r2SCAN run on Cu₂MnGaSe₄ (I4̄), at 300 kelvin finished: third-order force as a percentage of the second-order force for classical thermal displacements = 23, 4ph percentage of the scattering rate of heat-carrying modes = 16, percent of lattice heat conduction due to interband phonon tunneling = 1
r²SCAN+rVV10 run on AgW₆Te₆ (C2/m) finished: average Bader volume of Ag = 20.1 Å³, average Bader volume of W = 15.8 Å³, average Bader volume of Te = 35.9 Å³
PET-OMat-S (machine-learned potential) run on Ga5AlNP5 (Pm), neutral Ga vacancy (site 5 of 5), 24-atom cell, from the pure elements finished: formation energy = 4.09 eV
r2SCAN run on Mg₃Ga₇ (C2/m) finished: V/N = 18.0 Å³/atom